We ran r2SCAN on Cr₂C (P3̄1m) and found that its field gradient Vzz (Cr) is 3.63 ×10²¹ V/m², its field gradient's asymmetry (Cr) is 0.63, its quadrupole coupling size (Cr) is 13.2 MHz and its highest NQR line (Cr) is 7.01 MHz.
When SrCaCuO₃ (C2/m) is calculated with r2SCAN, the nearest neighbours (Cu–O) is 1.92 Å, the nearest neighbours (Ca–O) is 2.37 Å and the nearest neighbours (Sr–O) is 2.44 Å.
We ran r2SCAN on YAl₄Sn (F4̄3m) and found that its plasma frequency is 5.83 eV, its rms Fermi velocity is 6.93 ×10⁵ m/s and its resistivity times mean free path is 10.8 ×10⁻¹⁶ Ω m².
We ran r²SCAN+U+rVV10 on CsBiCo₂Br₈ (R3̄) and found that its energy above hull is 52 meV/atom, its density is 4.71 g/cm³ and its formation energy with spin-orbit coupling is -0.900 eV/atom.
We ran r2SCAN on Mg5Zn2Sn (I4/mcm) and found that its states at the Fermi level per eV per atom of its element (Zn 3d) is 0.005, its states at the Fermi level per eV per atom of its element (Sn 5s) is 0.045 and its states at the Fermi level per eV per atom of its element (Sn 5p) is 0.34.
We ran r²SCAN+U on Sc₄V₂O₉ (P3̄c1) and found that its energy above hull is 48 meV/atom and its density is 4.21 g/cm³.
We ran r²SCAN with hybrid band edges on amorphous BeO on InP (remark: a learned potential made the glass; this method failed its lab check) and found that its electron barrier is 4.025 eV and its hole barrier is 2.981 eV.
We ran r²SCAN+rVV10 on SmHoCl3 (C2/m) and found that its energy of formation is -2.2 eV/atom.